First-principles data

Task: estimate the DFT (PBEsol) result for ordered Cs0.5K0.5InPb [P4mm, No. 99] ([100]–[001] shear strain: +1.12%).
Answer: computed band gap 0.00 eV

Task: estimate the r2SCAN meta-GGA result for ordered Ba1.5Sr0.5SnTe3 [Cm, No. 8].
Answer: bulk modulus 29 GPa

Task: estimate the r2SCAN meta-GGA result for Cu2RuO5 [C2/m].
Answer: nearest neighbours (Ru–O) 1.75 Å and nearest neighbours (Cu–O) 1.90 Å

Q: What does r2SCAN meta-GGA give for HgZn7S6Te2 [P3m1]?
A: The hole mass (harmonic mean over directions) is 0.304 m_e.

Task: estimate the r2SCAN+rVV10 result for AuKTe [Pmma, No. 51].
Answer: distance to the next valence band 0.44 eV

Q: What does MACE-MPA-0 (machine-learned potential) give for Ag4CeLaY6 [I4/mmm, No. 139]?
A: The energy of formation is -0.20 eV per atom.

Q: What does r2SCAN meta-GGA give for As3Ga5S3 [Pmm2, No. 25]?
A: The highest polar longitudinal frequency is 432 cm-1.

Task: estimate the r2SCAN meta-GGA result for the neutral V_Ni defect in Ni2Si [Pnma, No. 62] (4c site (0.17, 0.25, 0.56), under Ni-rich conditions).
Answer: unrelaxed formation energy 1.39 eV and change of net moment 0.0 μB

Q: What does r2SCAN meta-GGA give for an ordered AgGa0.5Al0.5O2(12-1) slab [P2/c, No. 13]?
A: The surface energy is 0.89 J/m².

Q: What does HSE06+D3 give for Ga8Mg7S8Se12Sn [P-1, No. 2]?
A: The computed band gap is 0.76 eV.

Q: What does r2SCAN meta-GGA give for AlGeRu2 [P4/mmm, No. 123]?
A: The shear modulus is 118 GPa, the Young's modulus is 304 GPa, the Poisson ratio is 0.28, the density is 9.44 g/cm³, the hydrostatic bulk modulus is 235 GPa and the universal anisotropy index is 0.05.

Task: estimate the r2SCAN+rVV10 result for BrF2GeK [P21/m, No. 11].
Answer: energy above hull 69 meV/atom, cohesive energy 3.80 eV/atom and density 3.28 g/cm³

Task: estimate the r2SCAN+rVV10 result for Br4Ru [Cmmm, No. 65].
Answer: electron density of states mass 8.9 m_e, effective density of conduction states at 300 K 6.7e+20 per cm³, distance to the next conduction band of its spin 0.00 eV, hole mass 3.6 m_e, hole density of states mass 7.9 m_e and effective density of valence states at 300 K 5.6e+20 per cm³

Task: estimate the r2SCAN meta-GGA result for CoGaSc2 [P4/mmm, No. 123].
Answer: volume 17.3 Å³ per atom

Task: estimate the HSE06 hybrid DFT result for holes in CsPrS2 [R-3m].
Answer: Seebeck coefficient at 300 K (doping 1e+18 per cm³) 584 μV/K, Seebeck coefficient at 300 K (doping 1e+19 per cm³) 388 μV/K, Seebeck coefficient at 300 K (doping 1e+20 per cm³) 204 μV/K and Seebeck coefficient at 300 K (doping 1e+21 per cm³) 97 μV/K

Q: What does r2SCAN meta-GGA give for GePtSrZn2 [Imm2, No. 44]?
A: The mean Bader basin volume (Sr) is 18.4 Å³, the mean Bader basin volume (Pt) is 25.5 Å³, the mean Bader basin volume (Zn) is 16.8 Å³ and the mean Bader basin volume (Ge) is 21.2 Å³.